{"formula": "La7YAl8O24", "sg": "Pm-3m, #221", "xc": "DFT-HSE06", "volume of the conventional unit cell [Å³]": 426.8, "number of atoms in the cell": 40}
{"formula": "Ti4Zn3Al", "sg": "Pmmm", "xc": "DFT-r2SCAN", "unit cell volume (Z = 1) [Å³]": 124.5, "volume per atom [Å³]": 15.56}
{"formula": "CaPt", "sg": "Cmcm, #63", "xc": "DFT-r2SCAN", "unit cell volume [Å³]": 182.4, "number of atoms in the cell": 8}
{"formula": "Mn3Fe3PtCo", "sg": "P4mm, #99", "xc": "SevenNet-l3i5 (machine-learned potential)", "cell volume V (8 atoms) [Å³]": 96.21}
{"formula": "BaGe2P2", "sg": "R-3m, #166", "xc": "rev-vdW-DF2", "unit cell volume (hexagonal axes) [Å³]": 355.2, "number of formula units Z": 3}
{"formula": "Cd2ZnS3", "sg": "F222, #22", "xc": "DFT (LDA)", "unit cell volume (Z = 4) [Å³]": 529.2}
{"formula": "Sc3InO6", "sg": "Ia-3", "xc": "DFT-r2SCAN", "unit cell volume (80 atoms) [Å³]": 976.8, "volume per atom [Å³]": 12.21}
{"formula": "Zn2InRuO6", "sg": "C2/c, #15", "xc": "DFT-r2SCAN", "unit cell volume (Z = 4) [Å³]": 475.6}
{"formula": "CoCuIn", "sg": "I4mm, #107", "xc": "DFT-r2SCAN", "volume of the unit cell [Å³]": 82.95, "number of formula units Z": 2, "volume per atom [Å³]": 13.83}
{"formula": "D023 zirconium trialuminide", "xc": "DFT-r2SCAN", "unit cell volume (Z = 4) [Å³]": 275.2, "volume per atom [Å³]": 17.20}
{"formula": "monoclinic hafnia", "sg": "P2_1/c, #14", "xc": "vdW-DF2", "cell volume (12 atoms) [Å³]": 146.8}
{"formula": "K2SmP2S7", "sg": "C2, #5", "xc": "r2SCAN+rVV10", "unit cell volume (Z = 4) [Å³]": 1250, "volume per atom [Å³]": 26.04}
{"formula": "L21 Rh2CuSn", "xc": "vdW-DF-cx", "unit cell volume (16 atoms) [Å³]": 231.5}
{"formula": "Rb2LiTaO4", "sg": "Cmc21", "xc": "r2SCAN+rVV10", "cell volume V [Å³]": 577.9, "number of formula units Z": 4}
{"formula": "BeZnGe2N4", "sg": "I-4, #82", "xc": "r2SCAN+D3(BJ)+SOC", "cell volume [Å³]": 162.1, "number of formula units Z": 2, "volume per atom [Å³]": 10.13}
{"formula": "L10 PdHg", "xc": "DFT-r2SCAN", "conventional cell volume [Å³]": 34.98, "number of atoms in the cell": 2}
{"formula": "Al3B5N6As2", "sg": "Pmm2, #25", "xc": "rev-vdW-DF2", "unit cell volume (Z = 1) [Å³]": 206.9}
{"formula": "Sr2PdPtAs2", "sg": "Pc", "xc": "MACE-MPA-0 (machine-learned potential)", "cell volume V (Z = 2) [Å³]": 287.0}
{"formula": "BaSrPd2Ga2", "sg": "P-3m1, #164", "xc": "r2SCAN+SOC", "cell volume V (6 atoms) [Å³]": 155.5}
{"formula": "TiTaNbMo", "sg": "Imm2, #44", "xc": "DFT-r2SCAN", "cell volume (Z = 2) [Å³]": 136.3}
{"formula": "Ta4V3", "sg": "P6/mmm, #191", "xc": "r2SCAN+SOC", "unit-cell volume [Å³]": 113.0, "number of formula units Z": 1}
{"formula": "spinel CuGa2O4", "sg": "Fd-3m", "xc": "DFT-PBEsol", "volume of the unit cell (56 atoms) [Å³]": 579.7}
{"formula": "Ni2GaAlS5", "sg": "P3m1, #156", "xc": "r2SCAN+rVV10", "volume of the unit cell (Z = 1) [Å³]": 162.4}
{"formula": "V6RuRh5", "sg": "P2/m", "xc": "DFT-r2SCAN", "volume of the conventional unit cell [Å³]": 161.6, "number of formula units Z": 1, "volume per atom [Å³]": 13.47}
{"formula": "TaNb2WO8", "sg": "P-1, #2", "xc": "PET-OMAD-S (machine-learned potential)", "cell volume V [Å³]": 138.0, "number of atoms in the cell": 12}
{"formula": "Cd2HgS3", "sg": "P3m1", "xc": "DFT-PBE", "unit cell volume [Å³]": 157.6, "number of formula units Z": 1}
{"formula": "V2Fe3Pt4", "sg": "C2/m, #12", "xc": "DFT-r2SCAN", "unit cell volume [Å³]": 250.9, "number of formula units Z": 2}
{"formula": "PbLuCuSe2S", "sg": "Pnma", "xc": "DFT-HSE06", "unit cell volume (Z = 4) [Å³]": 559.9}
{"formula": "HfTiIr6", "sg": "Fm-3m", "xc": "DFT-PBEsol", "conventional cell volume [Å³]": 467.2, "number of formula units Z": 4}
{"formula": "CoGaB", "sg": "Pmma", "xc": "DFT-r2SCAN", "volume of the conventional unit cell [Å³]": 461.6, "number of formula units Z": 14, "volume per atom [Å³]": 10.99}
{"formula": "InCrTe3", "sg": "P2_1/m, #11", "xc": "r2SCAN+rVV10", "cell volume V [Å³]": 291.7, "number of atoms in the cell": 10}
{"formula": "mercury(I) sulfate", "sg": "P2/c, #13", "xc": "DFT-PBE", "unit-cell volume [Å³]": 259.3, "number of atoms in the cell": 14}